Calculated properties

DFT-r2SCAN run on Cs3Na2ZnF9 (P-3m1) finished: conventional cell volume (Z = 1) = 254.1 Å³
DFT-PBEsol run on CaC2 (R-3m) finished: unit cell volume (hexagonal axes) = 148.5 Å³, number of formula units Z = 3
DFT-r2SCAN run on Fe2RhP (#82) finished: unit cell volume = 399.0 Å³, number of formula units Z = 8
DFT-PBEsol run on MnGaSi (#139) finished: cell volume V = 157.9 Å³, number of atoms in the cell = 12
r²SCANh run on Y18Cu6ZrSi5S42 (#146) finished: unit-cell volume (hexagonal axes, 216 atoms) = 4389 Å³, volume per atom = 20.32 Å³
revPBE run on Ba6BiB3S12 (P21/c) (remark: it relaxed far from the starting structure) finished: volume of the unit cell (Z = 4) = 2438 Å³, volume per atom = 27.70 Å³
DFT-PBEsol run on InAl4Sb4P (Cm) finished: cell volume = 560.9 Å³, number of formula units Z = 2
DFT-r2SCAN run on SrIn2WTe6 (#2) finished: unit cell volume = 1424 Å³, number of atoms in the cell = 40, volume per atom = 35.60 Å³